Simulation summary

r2SCAN gives Cu₂Mn₃TiS₈ in R-3m a cell volume (hexagonal axes) of 736.7 Å³ and a number of formula units Z of 3.
HSE06 gives Bi2CuAgO4 in P-6m2 a cell volume of 142.7 Å³, a number of formula units Z of 1 and a volume per atom of 17.83 Å³.
r2SCAN gives Ru₂CoCuAl₈ in P4/mmm a cell volume of 193.7 Å³ and a number of atoms in the cell of 12.
PET-MAD-S 1.6 (machine-learned potential) predicts that Hg3SnSe2Br6 in C2/m has a cell volume (24 atoms) of 783.9 Å³ and a volume per atom of 32.66 Å³.
MACE-MPA-0 (machine-learned potential) gives In₄Al₂B₂Sb₃As₅ in Amm2 a cell volume (Z = 2) of 825.2 Å³.
PBEsol predicts that KAsSeTe in R3m has a cell volume (hexagonal axes) of 338.7 Å³ and a number of atoms in the cell of 12.
r2SCAN predicts that Rh₂B in Pnma has a cell volume of 137.6 Å³ and a number of atoms in the cell of 12.
r2SCAN predicts that CdHg₄SeTe₄ in Imm2 has a cell volume of 682.4 Å³, a number of formula units Z of 2 and a volume per atom of 34.12 Å³.
r²SCAN+U predicts that Y2Ni2O5 in Pna21 has a cell volume (Z = 4) of 467.6 Å³.
SevenNet-l3i5 (machine-learned potential) predicts that BaPb₂Zr₃O₉ in C2 has a cell volume (30 atoms) of 460.8 Å³.
PBEsol gives cubic AlAs a cell volume of 182.7 Å³ and a number of formula units Z of 4.
PBEsol predicts that PtNi₃Ge₂ in P-6m2 has a cell volume of 75.91 Å³, a number of formula units Z of 1 and a volume per atom of 12.65 Å³.
PBEsol predicts that cubic double perovskite Sr₂ZnWO₆ has a cell volume (Z = 4) of 500.1 Å³ and a volume per atom of 12.50 Å³.
PBEsol gives FeNbO3 in R-3c a cell volume (hexagonal axes, 30 atoms) of 336.1 Å³.
PET-OMat-S (machine-learned potential) gives NiPdSi₄ in P4/mmm a cell volume of 88.79 Å³ and a number of formula units Z of 1.
PBEsol gives YCdSn in Pnma a cell volume (12 atoms) of 291.5 Å³ and a volume per atom of 24.29 Å³.
PET-OMAD-S (machine-learned potential) predicts that Ti6Ga2As in P-62m has a cell volume (9 atoms) of 143.7 Å³ and a volume per atom of 15.97 Å³.
vdW-DF-cx predicts that B20 CoSi in P213 has a cell volume (8 atoms) of 85.20 Å³.
HSE06 gives ZrPtNiGa in P-6m2 a cell volume (Z = 2) of 127.0 Å³.
r²SCAN+rVV10 gives Zn(OH)F in Pnma a cell volume of 146.7 Å³, a number of formula units Z of 4 and a volume per atom of 9.170 Å³.
r²SCAN+D4 predicts that Zr₃Te₂ in I4/mmm has a cell volume (Z = 2) of 260.0 Å³ and a volume per atom of 26.00 Å³.
MACE-MPA-0+D3(BJ) (machine-learned potential) gives MgSnO2 in Imma a cell volume of 258.7 Å³ and a number of formula units Z of 4.
PET-OMat-S (machine-learned potential) gives Co₆NiPdSi₈ in R3 a cell volume (hexagonal axes, 48 atoms) of 543.0 Å³.
r2SCAN predicts that NbW3Be8 in P3m1 has a cell volume of 128.3 Å³ and a number of atoms in the cell of 12.